## YCu3O6 in C2/c, monoclinic
PET-MAD, harmonic, on a structure that the potential relaxed and DFT didn't results
MLIP ratio of the top to the bottom of the first phonon gap (1 if gapless): 1.02
EZP (ML potential): 67.3 meV atom⁻¹
MLIP vibrational entropy S_vib at 298 K: 189 J/(mol K)